DFT results

With DFT-r2SCAN, we obtain for ZrNi4 (space group Imma) a mean Bader effective charge QB of Zr of 1.63 e and a mean Bader effective charge QB of Ni of -0.41 e. With r²SCAN shifted to the HSE06 gap, we obtain for Cs₂H₆InK (space group #225) a direct absorption onset at α = 10 μm⁻¹ of 4.91 eV, a direct-transition absorption coefficient α(589 nm) of 0.00 per μm and a η_max of an ideal 0.5 μm thick solar cell (direct transitions only) of 0.3 %. With r²SCAN+rVV10, we obtain for Br₆Ge₂Sr (space group #12) a mean bond length between the Br site and its 3 nearest neighbours of 2.893 Å. With DFT-r2SCAN, we obtain for AlCa₂Mg₃ (space group #166) an aluminum 3p occupation number per atom of 3.5 and a barycentre of the filled part of the Al 3p band referenced to the Fermi energy of -1.93 eV.